Compound  Space group  System  Method  Result
NaLiC2  Imm2, no. 44  (100) slab, d_slab = 8.1 Å  r2SCAN+D3(BJ)  surface ionization energy 4.85 eV
MgZnO2  Cm, no. 8  uniaxial strain ∥ [010]: -1.2%  DFT (r2SCAN)  cell length a 10.68 Å; unit-cell parameter b 3.194 Å; cell parameter along the c axis 9.172 Å; crystal density 4.289 g/cc; mean nearest-neighbor separation 1.964 Å; minimum first-shell distance around Zn 1.974 Å
YMg  Pm-3m, no. 221  in the unit cell of YIr  DFT (PBEsol)  mean nearest-neighbor separation 2.931 Å; ⟨dNN⟩ (Mg site, 8-fold coordination) 2.931 Å
KTaN2  P4/nmm  -  DFT (r2SCAN)  cell volume per atom 16.9 Å3/atom
NaBe4TaO7  F-43m, no. 216  -  DFT (r2SCAN)  E_form -2.93 eV per atom
LiRuB  Pbcm  -  DFT (r2SCAN)  cell volume per atom 12.6 Å3/atom
cubic perovskite CsCaBr3  -  -  r2SCAN+rVV10  pressure dependence of the mean index of refraction d⟨n⟩/dP 20.32 10⁻³ per GPa; largest stress-optical coefficient 2.9 per TPa; largest longitudinal-mode acousto-optic figure of merit 8.94 10⁻¹⁵ s³/kg; max. Brillouin FOM (n⁷p²/ρv) 153.2 10⁻⁹ m² s/kg
Co3FeO6  R3, no. 146  -  DFT (PBE)  crystal density 6.27 g/cc; cohesive energy per atom 4.95 eV per atom
CsBiF4  P63/mmc  -  hybrid DFT (HSE06)  calculated VBM–CBM gap 6.19 eV
Ni2MnTeO6  R3, no. 146  -  r2SCAN+U  calculated VBM–CBM gap 1.80 eV
La3ScP4  Pm-3m  -  DFT (PBEsol)  cell volume per atom 24.8 Å3/atom
Mg2AlB2  P-6m2, no. 187  -  DFT (r2SCAN)  bulk modulus 93 GPa